Calculated properties

Calculations on SrRh₂GeAs [I4mm] with r2SCAN yield a reflectance (450 nm) of 43 %, a reflectance (550 nm) of 46 %, a reflectance (633 nm) of 51 % and a reflectance (650 nm) of 51 %.
With r2SCAN, we obtain for TmRu₂Ge₂ [I4/mmm] a reflectance (450 nm) of 41 %, a reflectance (550 nm) of 43 %, a reflectance (633 nm) of 47 % and a reflectance (650 nm) of 46 %.
Calculations on Ag₂Sb₃S₆ [C2/m] with r2SCAN yield a reflectance (450 nm) of 46 %, a reflectance (550 nm) of 43 %, a reflectance (633 nm) of 39 % and a reflectance (650 nm) of 38 %.
Calculations on ScPtCuAu [I4̄m2] with r2SCAN yield a reflectance (450 nm) of 52 %, a reflectance (550 nm) of 58 %, a reflectance (633 nm) of 55 % and a reflectance (650 nm) of 54 %.
With r2SCAN, we obtain for CaIr2Al5 [Immm] a reflectance (450 nm) of 48 %, a reflectance (550 nm) of 50 %, a reflectance (633 nm) of 57 % and a reflectance (650 nm) of 59 %.
Calculations on YAg₄Ga₂ [Cmmm] with r2SCAN yield a reflectance (450 nm) of 50 %, a reflectance (550 nm) of 67 %, a reflectance (633 nm) of 69 % and a reflectance (650 nm) of 69 %.
With r2SCAN, we obtain for Y₂Rh₅InSi₂ [P4/mbm] a reflectance (450 nm) of 42 %, a reflectance (550 nm) of 52 %, a reflectance (633 nm) of 55 % and a reflectance (650 nm) of 56 %.
With r2SCAN, we obtain for Fe₃Al [P4/mmm] a reflectance (450 nm) of 54 %, a reflectance (550 nm) of 54 %, a reflectance (633 nm) of 53 % and a reflectance (650 nm) of 53 %.
With r2SCAN, we obtain for Mg₃In₅Ga₃ [P6̄2m] a reflectance (450 nm) of 85 %, a reflectance (550 nm) of 88 %, a reflectance (633 nm) of 88 % and a reflectance (650 nm) of 88 %.
With r2SCAN, we obtain for CaCuZnSi₂ [I4̄m2] a reflectance (450 nm) of 45 %, a reflectance (550 nm) of 43 %, a reflectance (633 nm) of 41 % and a reflectance (650 nm) of 42 %.
Calculations on NbNi2Ir [Cmcm] with r2SCAN yield a reflectance (450 nm) of 64 %, a reflectance (550 nm) of 61 %, a reflectance (633 nm) of 63 % and a reflectance (650 nm) of 63 %.
With r2SCAN, we obtain for Mg₈Zn₂Ga [C2/m] a reflectance (450 nm) of 83 %, a reflectance (550 nm) of 82 %, a reflectance (633 nm) of 80 % and a reflectance (650 nm) of 80 %.
With r2SCAN, we obtain for PdTi₆N₄ [Cmcm] a reflectance (450 nm) of 50 %, a reflectance (550 nm) of 53 %, a reflectance (633 nm) of 57 % and a reflectance (650 nm) of 57 %.
With r2SCAN+rVV10, we obtain for Y5BiTe4 [Immm] a reflectance (450 nm) of 25 %, a reflectance (550 nm) of 20 %, a reflectance (633 nm) of 17 % and a reflectance (650 nm) of 17 %.
With r2SCAN, we obtain for La₂Ni₃IrGe₄ [P4mm] a reflectance (450 nm) of 37 %, a reflectance (550 nm) of 49 %, a reflectance (633 nm) of 53 % and a reflectance (650 nm) of 53 %.
Calculations on Zr₂TiRu₅B₂ [P4/mbm] with r2SCAN yield a reflectance (450 nm) of 56 %, a reflectance (550 nm) of 54 %, a reflectance (633 nm) of 52 % and a reflectance (650 nm) of 51 %.
Calculations on PdPt₂Ag [P4/mmm] with r2SCAN yield a reflectance (450 nm) of 66 %, a reflectance (550 nm) of 69 %, a reflectance (633 nm) of 73 % and a reflectance (650 nm) of 74 %.
With r2SCAN, we obtain for TaNiRhPd [Pmmm] a reflectance (450 nm) of 63 %, a reflectance (550 nm) of 62 %, a reflectance (633 nm) of 62 % and a reflectance (650 nm) of 61 %.
With r2SCAN+U, we obtain for NiPtO₂ [R3̄m] a reflectance (450 nm) of 27 %, a reflectance (550 nm) of 43 %, a reflectance (633 nm) of 50 % and a reflectance (650 nm) of 51 %.
Calculations on ZrTiMoPd [F4̄3m] with r2SCAN yield a reflectance (450 nm) of 62 %, a reflectance (550 nm) of 53 %, a reflectance (633 nm) of 61 % and a reflectance (650 nm) of 62 %.
With r2SCAN, we obtain for Ba₂RhIrN₂ [Pmmm] a reflectance (450 nm) of 34 %, a reflectance (550 nm) of 38 %, a reflectance (633 nm) of 47 % and a reflectance (650 nm) of 50 %.
With r2SCAN, we obtain for Sc₂RuCu₂ [I4/mmm] a reflectance (450 nm) of 42 %, a reflectance (550 nm) of 50 %, a reflectance (633 nm) of 49 % and a reflectance (650 nm) of 49 %.
With r2SCAN, we obtain for ordered Y₂Sn₀.₅Ge₀.₅N [P6̄m2] a reflectance (450 nm) of 54 %, a reflectance (550 nm) of 53 %, a reflectance (633 nm) of 55 % and a reflectance (650 nm) of 55 %.
With r2SCAN, we obtain for LaNb₂N₃ [Immm] a reflectance (450 nm) of 46 %, a reflectance (550 nm) of 46 %, a reflectance (633 nm) of 49 % and a reflectance (650 nm) of 49 %.